r²SCAN gives Y6Ir5Zn in Immm an energy above hull (E_hull) of 49 meV/atom, an E_coh per atom of 5.95 eV per atom, a total DOS at the Fermi energy of 0.46 per eV per atom, a bare linear specific-heat coefficient γb of 13.0 mJ/(mol K²), a D_calc of 10.65 g cm⁻³ and a SOC-corrected formation energy of -0.783 eV per atom.